KTlO (C2/m)
functional: GLLB-SC
electron effective mass: 0.49 m_e

NaYTeSe (R3m)
functional: r2SCAN+rVV10
electron effective mass: 0.50 m_e

RbMgAlF6 (Imma)
functional: r²SCAN
electron effective mass: 0.54 m_e

PtS4F (P-1)
functional: r2SCAN+rVV10
electron effective mass: 1.10 m_e

Hg4SeS3 (Pmn21)
functional: HSE06 with spin–orbit coupling
electron effective mass: 0.05 m_e

Na2TiV2O6 (C2/m)
functional: r2SCAN+U
electron effective mass: 2.70 m_e

lead germanate (P3)
functional: r²SCAN
electron effective mass: 5.90 m_e

AgI3O8 (Pnc2)
functional: r²SCAN
electron effective mass: 1.30 m_e

LiAgPu2Se4 (P2/m)
functional: r²SCAN
electron effective mass: 11.00 m_e

CuTaO3 (R-3c)
functional: PBEsol
electron effective mass: 0.57 m_e

RbFe(SeO3)(SeO4) (R-3m)
functional: r2SCAN+U
electron effective mass: 5.40 m_e

Cd2InSbO6 (R3)
functional: PBEsol
electron effective mass: 0.15 m_e

Li3Ti2V2O8 (C2/m)
functional: r2SCAN+U
electron effective mass: 1.70 m_e

BaCa4Te5 (C2/m)
functional: r2SCAN+rVV10
electron effective mass: 0.38 m_e

SrBiIn2O6 (R3)
functional: r²SCAN
electron effective mass: 3.00 m_e

LuScAs2O8 (I-4m2)
functional: TASK
electron effective mass: 0.78 m_e

CsAgCu2Br4 (I222)
functional: r2SCAN+rVV10
electron effective mass: 0.48 m_e

Na3Sc2NpSe6 (C2/m)
functional: r²SCAN
electron effective mass: 0.79 m_e

K2Cd2Te2Se (C2/m)
functional: r2SCAN+rVV10
electron effective mass: 0.26 m_e

SrRuTaO6 (P312)
functional: r²SCAN
electron effective mass: 10.00 m_e

K2YGaBr6 (R3)
functional: r2SCAN+rVV10
electron effective mass: 1.10 m_e

LiBSe2 (I-42d), -0.5% [001] uniaxial strain
functional: HSE06
electron effective mass: 0.39 m_e

SrPb(CN2)Cl2 (Cm)
functional: r²SCAN
electron effective mass: 0.97 m_e

Tl2TaCl4F2 (C2/m)
functional: r2SCAN+rVV10
electron effective mass: 12.00 m_e